{"formula": "MgMn3Te6", "sg": "P-31c", "xc": "r2SCAN", "V/N [Å³/atom]": 27}
{"formula": "V3O4F2", "sg": "P-1", "xc": "r²SCAN+U shifted to the HSE06 gap", "computed absorption onset relative to the band gap [eV]": 0.05, "direct absorption onset at α = 10 μm⁻¹ [eV]": 1.88, "direct-transition absorption coefficient α(589 nm) [per μm]": 24, "photovoltaic efficiency limit of a 0.5 μm film from direct optical transitions [%]": 26.4}
{"formula": "Au2InSb", "sg": "P4/mmm", "xc": "PBEsol", "remark": "without LO-TO splitting", "ω_max(Γ) [cm⁻¹]": 134}
{"formula": "strontium niobium oxynitride", "sg": "Ima2", "case": "valence-band holes", "xc": "r²SCAN + SOC", "Seebeck coefficient at 900 K and a carrier concentration of 1e+18 cm⁻³ [μV/K]": 781, "Seebeck coefficient at 900 K and a carrier concentration of 1e+19 cm⁻³ [μV/K]": 583, "Seebeck coefficient at 900 K and a carrier concentration of 1e+20 cm⁻³ [μV/K]": 385, "Seebeck coefficient at 900 K and a carrier concentration of 1e+21 cm⁻³ [μV/K]": 186}
{"formula": "Sr3In2P4", "sg": "Pnnm", "case": "point defect C_P, 4g position, fractional coordinates 0.24, 0.57, 0, growth environment where the defect forms most readily", "xc": "r²SCAN+rVV10 with HSE06 band edges", "formation energy at the VBM for charge state 0 [eV]": 3.12, "formation energy at the VBM for charge state -1 [eV]": 3.81}
{"formula": "KNaNbOF5", "sg": "Pna2_1", "xc": "r2SCAN", "Pugh's ductility index (B/G)": 1.93, "longitudinal wave velocity [km/s]": 4.03, "shear wave velocity [km/s]": 2.23, "average elastic wave velocity vm [km/s]": 2.49, "θD [K]": 295, "κL,min [W/(m·K)]": 0.75}
{"formula": "Ge2SeS", "sg": "R3m", "xc": "r²SCAN and r²SCAN+rVV10", "ordinary refractive index": 3.009, "refractive index for light polarized along the c axis": 2.637}
{"formula": "La2AuZn7", "sg": "P-4m2", "xc": "r2SCAN", "real part of the dielectric function at 633 nm": -10, "imaginary permittivity ε″ at 633 nm": 14}
{"formula": "Hg2Ni2OF6", "sg": "Fd-3m", "case": "(1 1 0) slab", "xc": "HSE06, as a correction to r²SCAN+rVV10", "remark": "from the mean of two faces 0.3 eV apart; about 0.7 eV more on a face of like energy", "surface ionization potential from the HSE06 hybrid functional [eV]": 7.23, "EA (HSE06, most stable surface) [eV]": 5.09}
{"formula": "Sc4ZrN5", "sg": "I4/mmm", "xc": "r2SCAN", "bulk modulus K [GPa]": 225}
{"formula": "Sb8Se3", "sg": "R-3m", "xc": "HSE06", "computed E_gap [eV]": 0.0}
{"formula": "RbLiO", "sg": "Pnma", "xc": "r2SCAN", "dNN(Li–O) [angstrom]": 1.88, "dNN(Rb–O) [angstrom]": 2.88}
{"formula": "CuTaO3", "sg": "Pnma", "xc": "r²SCAN shifted to the HSE06 gap", "computed absorption onset relative to the band gap [eV]": 0.07, "direct absorption onset at α = 10 μm⁻¹ [eV]": 2.47, "direct-transition absorption coefficient α(589 nm) [per μm]": 0.00, "photovoltaic efficiency limit of a 0.5 μm film from direct optical transitions [%]": 17.5}
{"formula": "BiScF6", "sg": "R-3", "xc": "PBEsol", "lowest Γ-point phonon frequency excluding acoustic modes (imaginary reported as negative) [cm⁻¹]": 38.91, "orientationally averaged electronic relative permittivity εr,∞": 2.455, "n∞ (orientational average)": 1.567, "refractive index difference ne − no": 0.004}
{"formula": "Ti6Ni7Ga16N", "sg": "Fm-3m", "xc": "r2SCAN", "volumetric mass density [g/cc]": 7.53, "crystal binding energy relative to isolated atoms [eV per atom]": 4.23, "density of states at the Fermi level [per eV per atom]": 0.402}
{"formula": "Rb3SrPu2O9", "sg": "Cm", "xc": "r2SCAN", "dNN(Pu–O) [angstrom]": 1.92, "dNN(Sr–O) [angstrom]": 2.40, "dNN(Rb–O) [angstrom]": 2.99}
{"formula": "Sr2Pd3Ge", "sg": "R-3m", "xc": "r2SCAN", "unscreened Drude ħω_p [eV]": 4.22, "lowest principal unscreened plasma frequency [eV]": 3.57, "ħω of the lowest plasmon [eV]": 11.17, "−ε1/ε2 at 633 nm": 0.43, "solar-weighted absorptance of an optically thick sample [%]": 41, "daylight transmittance of a 10 nm film [%]": 37}
{"formula": "Pb3SnTe4", "sg": "Cmmm", "xc": "PBEsol", "isotropic shear modulus μ (Hill approximation) [GPa]": 28.29, "Young's modulus (Voigt–Reuss–Hill average) [GPa]": 70.27, "Poisson's ratio (Hill)": 0.242, "longitudinal acoustic velocity (polycrystalline average) [km/s]": 3.244, "isotropic aggregate VS [km/s]": 1.893}
{"formula": "strontium vanadate fluorapatite (SVAP)", "case": "point defect La_Sr, 4f site at (1/3, 2/3, 0.0)", "xc": "r²SCAN with HSE06 band edges", "remark": "further charges may be stable", "emission linewidth at 300 K for hole capture by the 0 charge state [eV]": 0.47}
{"formula": "a-B67N9Si24 (mass density 2.292 g cm⁻³)", "xc": "r²SCAN+rVV10", "remark": "a learned potential made the glass; this method failed its lab check; its conductivities tend to be low", "100 K thermal conductivity by the Allen-Feldman (AF) method [W/(m·K)]": 0.416, "150 K thermal conductivity by the Allen-Feldman (AF) method [W/(m·K)]": 0.639, "200 K thermal conductivity by the Allen-Feldman (AF) method [W/(m·K)]": 0.799, "250 K thermal conductivity by the Allen-Feldman (AF) method [W/(m·K)]": 0.911, "400 K thermal conductivity by the Allen-Feldman (AF) method [W/(m·K)]": 1.09, "500 K thermal conductivity by the Allen-Feldman (AF) method [W/(m·K)]": 1.14}
{"formula": "rock-salt NaCl", "sg": "Fm-3m", "case": "holes", "xc": "HSE06 + SOC", "Seebeck coefficient at 600 K and a carrier concentration of 1e+18 cm⁻³ [μV/K]": 813, "Seebeck coefficient at 600 K and a carrier concentration of 1e+19 cm⁻³ [μV/K]": 615, "Seebeck coefficient at 600 K and a carrier concentration of 1e+20 cm⁻³ [μV/K]": 418, "Seebeck coefficient at 600 K and a carrier concentration of 1e+21 cm⁻³ [μV/K]": 235}
{"formula": "Pt2Se", "sg": "Cmcm", "xc": "r²SCAN+rVV10", "volumetric mass density [g/cc]": 13.84, "energy relative to competing phases [meV/atom]": 183, "crystal binding energy relative to isolated atoms [eV per atom]": 5.07, "density of states at the Fermi level [per eV per atom]": 0.78}
{"formula": "SrRuRhB2", "sg": "I-4m2", "xc": "r2SCAN", "bulk modulus K [GPa]": 97}
{"formula": "molybdenum phosphide (10-11)/LaOS(111) stack", "xc": "r²SCAN+rVV10 with HSE06 band edges", "remark": "this method failed a lab check: a barrier's change between two metals on one substrate", "Schottky barrier height for electrons [eV]": 2.13, "Schottky barrier height for holes [eV]": 0.38}